Computed values

r2SCAN+U predicts that Cu12Mo3O16(SO4)5 (Pm) has a distance to the convex hull of 10 meV atom⁻¹ and a crystal density of 4.40 g/cc.

r2SCAN+rVV10 gives VCs2TeSe2 (C2/m) a distance to the convex hull of 26 meV atom⁻¹, an energy of cohesion of 3.57 eV atom⁻¹, a crystal density of 4.30 g/cc and a ΔHf (incl. SOC) of -1.168 eV atom⁻¹.